First-principles data

We ran DFT (r2SCAN) on a (100)-oriented Lu2Ta2O7 surface in Fd-3m (outermost layer 5 O, subsurface O and, on the other side, outermost layer O, subsurface Lu2Ta2) and found that its average of the principal surface stresses (mean of both faces, tension positive) is -0.7 N/m.